YAg2BiS4 in P2/m
functional: r2SCAN meta-GGA
strongest IR peak position: 133 1/cm
integrated intensity of the strongest infrared absorption band: 1239 km/mol
infrared intensity sum: 4698 km/mol
highest polar LO phonon frequency: 272 1/cm

GaNbO4 in C2/m
functional: r2SCAN meta-GGA
αV/3 at 300 K: 4.0 10⁻⁶/K
mean αL (300–1000 K): 5.2 10⁻⁶/K
full-QHA average linear expansion coefficient α at 300 K: 4.0 10⁻⁶/K
thermodynamic Gruneisen parameter (300 K): 0.88
thermal pressure coefficient at 300 K: 2.2 MPa/K
relative volume increase due to zero-point motion: 0.59 % of volume

Fm-3m CaF2(111) on P63mc CdBr2(0001) [4H polytype]
functional: r²SCAN+rVV10
ideal work of separation (W_sep): 0.272 J/m^2
shortest interatomic distance across the interface: 3.29 Å
interface dipole Δ: 0.300 eV

Lu₃S₄ in C2/m, No. 12
functional: PET-OMat-S (machine-learned potential)
volume per atom: 22.6 Å³ per atom